Crystal, Space group, Case, Theory, Result
Nb4V2Si5, "Ibam, no. 72", "Vac_Nb^{×}, 8j site at (0.25, 0.44, 0), Nb-rich conditions", DFT (r2SCAN), formation energy before geometry optimization 3.11 eV; ΔM_tot 0.0 Bohr magnetons
Ti3GeC2, P63/mmc, "neutral Ti vacancy, site 4f at 1/3 2/3 0.13, Ti-rich", DFT (r2SCAN), formation energy before geometry optimization 5.20 eV; ΔM_tot 0.0 Bohr magnetons
Bi2Si3O9, P63/m, "neutral O vacancy, site 12i at 0.08 0.66 0.61, O-rich", DFT (r2SCAN), formation energy before geometry optimization 5.54 eV; ΔM_tot 0.0 Bohr magnetons
BiInTe, "Pnma, no. 62", "V_Te^{×}, Te-rich growth conditions", r²SCAN+rVV10, formation energy before geometry optimization 2.90 eV; ΔM_tot 0.0 Bohr magnetons
Th8Co3IrSe4, "R-3m, no. 166", "V_Ir^{×}, Ir-rich growth conditions", r²SCAN+rVV10, formation energy before geometry optimization 3.18 eV; ΔM_tot 0.0 Bohr magnetons
KNaGdTaO5, "P4/nmm, no. 129", "V_O^{×}, 8j site at (0.02, 0.02, 0.67), O-rich conditions", DFT (r2SCAN), formation energy before geometry optimization 6.46 eV; ΔM_tot 0.0 Bohr magnetons
pyrochlore La2Zr2O7, -, "V_La^{×}, La-rich growth conditions", DFT (r2SCAN), formation energy before geometry optimization 15.78 eV; ΔM_tot 1 Bohr magnetons
La2TiO5, Pnma, "neutral Ti vacancy, Ti-rich", DFT (r2SCAN), formation energy before geometry optimization 16.72 eV; ΔM_tot 2 Bohr magnetons
SrBiCuSe3, "P2_1/m, no. 11", "V_Sr^{×}, Sr-rich growth conditions", r²SCAN+rVV10, formation energy before geometry optimization 4.43 eV; ΔM_tot 0.0 Bohr magnetons
ScPdPtGa, "F-43m, no. 216", "V_Sc^{×}, Sc-rich growth conditions", DFT (r2SCAN), formation energy before geometry optimization 3.55 eV; ΔM_tot 0.0 Bohr magnetons
Hf6NiSb2, "P-62m, no. 189", "V_Ni^{×}, Ni-rich growth conditions", DFT (r2SCAN), formation energy before geometry optimization 2.46 eV; ΔM_tot 0.0 Bohr magnetons
Cs5Sr, Cmmm, "neutral Sr vacancy, Sr-rich", DFT (r2SCAN), formation energy before geometry optimization -0.19 eV